Simulation summary

We ran PBEsol on Cs₃FI₂ in #164 and found that its lowest optical phonon at the zone centre (negative if imaginary) is 32.52 cm⁻¹, its mean electronic relative permittivity is 2.923, its long-wavelength refractive index (mean over directions) is 1.710 and its birefringence (extraordinary less ordinary index) is 0.026. We ran r2SCAN+rVV10 on BaCu₂O₂ (001) grown on rhombohedral CuAlO₂ (011̄2) and found that its work of separation is 1.27 J/m², its shortest distance across is 1.88 Å and its interface dipole is -2.05 eV.